{"formula": "CsMnPuCl6", "sg": "P312", "xc": "r2SCAN+U", "net moment per formula unit [μB]": 0.00}
{"formula": "Pd₄CoNi", "sg": "P4/nmm, No. 129", "xc": "OFR2", "remark": "another spin order may be lower", "magnetic moment [μB per formula unit]": 4.22}
{"formula": "NaOH·3H₂O", "sg": "P2₁, No. 4", "xc": "r2SCAN+rVV10", "net magnetic moment [μB per formula unit]": 0.00}
{"formula": "Sn₂Nb₂O₅", "sg": "Immm, No. 71", "xc": "r2SCAN+rVV10", "total magnetic moment per formula unit [μB]": 0.00}
{"formula": "GdYO₂Cl₂", "sg": "P4mm, No. 99", "xc": "r²SCAN", "total moment μ_tot [μB per formula unit]": 0.00}
{"formula": "Cs₂SnTe₄", "sg": "C2/c, No. 15", "xc": "r2SCAN+rVV10", "net magnetic moment [μB/formula unit]": 0.00}
{"formula": "Li₉In₂N₅", "sg": "P1̄, No. 2", "xc": "r2SCANh", "magnetic moment per formula unit [μB]": 0.00}
{"formula": "CoCrCl₆", "sg": "R3̄, No. 148", "xc": "AM05", "remark": "doubtful: the run may have ended in a false, metastable or unconverged electronic or spin state; another spin order may be lower", "total magnetic moment per formula unit [μB]": 1.82}
{"formula": "NaSi₂N₃", "sg": "Cmc2₁, No. 36", "xc": "r²SCAN", "net magnetic moment [μB/formula unit]": 0.00}
{"formula": "MgFe₆As₄", "sg": "P6̄m2, No. 187", "xc": "PBEsol+SOC", "net moment [μB/formula unit]": 2.59}
{"formula": "KGaTe₂", "sg": "I4̄2d, No. 122", "xc": "r2SCANh", "net moment per formula unit [μB]": 0.00}
{"formula": "SnPBr", "sg": "I41/a", "xc": "r2SCAN+rVV10", "net moment per formula unit [μB]": 0.00}
{"formula": "Fe₂MnNi₂", "sg": "R3̄m, No. 166", "xc": "DFT-LDA", "remark": "doubtful; another spin order may be lower", "magnetic moment [μB/formula unit]": 2.71}
{"formula": "Cs₅S₂Cl", "sg": "P2₁2₁2₁, No. 19", "xc": "r²SCAN", "magnetic moment [μB/formula unit]": 0.00}
{"formula": "In24GeBi22Te", "sg": "P-4m2", "xc": "r2SCAN+rVV10", "total magnetic moment [μB per formula unit]": 0.00}
{"formula": "Sc3FeO", "sg": "Pm-3m", "xc": "LDA+U+SOC", "remark": "another spin order may be lower", "magnetic moment per formula unit [μB]": 1.92}